Calculations on Pb5S2SeTe2 [No. 107] with DFT (PBEsol) yield a volume of the conventional unit cell of 596.3 Å³ and a number of formula units Z of 2.
Calculations on NaCuMnO4 [C2/m] with r2SCAN+U yield a volume of the conventional unit cell (28 atoms) of 317.2 Å³.